DFT results

| compound | symmetry | system | method | result | experimental value |
|---|---|---|---|---|---|
| MoNb2CN2 | I4/mmm, no. 139 | - | PBEsol+DMFT | linear specific heat coefficient γ 9.108 mJ/(mol K²) | - |
| Ti-Nb-Ni compound TiNbNi | Fmmm, no. 69 | - | r2SCAN | E_hull 22 meV atom⁻¹; cohesive energy 5.50 eV atom⁻¹; density of states at the Fermi level 0.86 per eV per atom; unenhanced Sommerfeld coefficient γ 6.09 mJ/(mol K²); density ρ 7.33 g/cc | - |
| Mg2Zr3Ag2 | Cmmm | - | r2SCAN | E_hull 74 meV atom⁻¹; cohesive energy 3.79 eV atom⁻¹; density of states at the Fermi level 0.62 per eV per atom; unenhanced Sommerfeld coefficient γ 10.29 mJ/(mol K²); density ρ 5.96 g/cc | - |
| Y5SiS4 | I4/m, no. 87 | - | r2SCAN | E_hull 0.0 meV atom⁻¹; cohesive energy 5.76 eV atom⁻¹; density of states at the Fermi level 0.34 per eV per atom; unenhanced Sommerfeld coefficient γ 8.0 mJ/(mol K²); density ρ 4.53 g/cc | - |
| Sr-Mg-Pd compound SrMg4Pd | Pmma, no. 51 | - | r2SCAN, harmonic, at constant volume | harmonic vibrational heat capacity at 298 K calculated with r2SCAN 141.6 J/(mol K) | - |
| Ti-In-Sn compound TiIn2Sn | Pbam, no. 55 | - | PET-OMat, harmonic, on a structure that the potential relaxed and DFT didn't | upper-to-lower edge frequency ratio of the lowest phonon band gap (machine-learning potential, 1 if no gap) 1; MLIP zero-point energy E_ZPE 22.1 meV atom⁻¹; S_vib (298 K, MLIP) 166.8 J/(mol K) | - |
| Nb2SeS | Pmm2 | Pmm2 order with 50% unlike pairs | PBEsol+DMFT | linear specific heat coefficient γ 6.416 mJ/(mol K²) | - |
| Ti4Si3O | Cmmm | - | PBEsol+DMFT | linear specific heat coefficient γ 14.944 mJ/(mol K²) | - |
| Y5Pt2In4 | Pbam | - | r2SCAN | E_hull 0.0 meV atom⁻¹; cohesive energy 4.72 eV atom⁻¹; density of states at the Fermi level 0.54 per eV per atom; unenhanced Sommerfeld coefficient γ 14.1 mJ/(mol K²); density ρ 8.00 g/cc; ΔEf with SOC -0.940 eV atom⁻¹ | - |
| RhZnSn | F-43m | - | PBEsol+DMFT | linear specific heat coefficient γ 3.597 mJ/(mol K²) | - |
| Tb3Cu3Sb4 | I-43d | - | r2SCAN | lattice vibrational entropy at 50 K 51 J/(mol K); lattice vibrational entropy at 100 K 154 J/(mol K); lattice vibrational entropy at 200 K 303 J/(mol K); lattice vibrational entropy at 298 K 398 J/(mol K); lattice vibrational entropy at 600 K 569 J/(mol K); lattice vibrational entropy at 1000 K 696 J/(mol K) | - |
| Hf-Fe-Al compound Hf3Fe4Al | R-3m, no. 166 | - | PBEsol+DMFT | linear specific heat coefficient γ 21.112 mJ/(mol K²) | - |
| V-Mo-Fe compound VMoFe2 | P4/mmm, no. 123 | (110) surface plane, 5.8 Å thick | PBEsol+DMFT | linear specific heat coefficient γ 24.644 mJ/(mol K²) | - |
| sodium tungsten oxide Na5WO6 | C2/m, no. 12 | - | r2SCAN | E_hull 66 meV atom⁻¹; cohesive energy 4.48 eV atom⁻¹; density of states at the Fermi level 0.38 per eV per atom; unenhanced Sommerfeld coefficient γ 10.8 mJ/(mol K²); density ρ 4.51 g/cc; ΔEf with SOC -1.942 eV atom⁻¹ | - |
| niobium sulfide Nb3S4 | P-3m1, no. 164 | - | r2SCAN+rVV10 | E_hull 54 meV atom⁻¹; cohesive energy 5.92 eV atom⁻¹; density of states at the Fermi level 0.30 per eV per atom; unenhanced Sommerfeld coefficient γ 4.90 mJ/(mol K²); density ρ 5.64 g/cc | Nb3S4 (P63/m): Sommerfeld coefficient = 13.58 mJ/(mol K²) |
| Sr-Ag-Zn compound Sr2AgZn5 | Cmcm, no. 63 | - | r2SCAN | E_hull 36 meV atom⁻¹; cohesive energy 1.96 eV atom⁻¹; density of states at the Fermi level 0.47 per eV per atom; unenhanced Sommerfeld coefficient γ 8.88 mJ/(mol K²); density ρ 5.79 g/cc | - |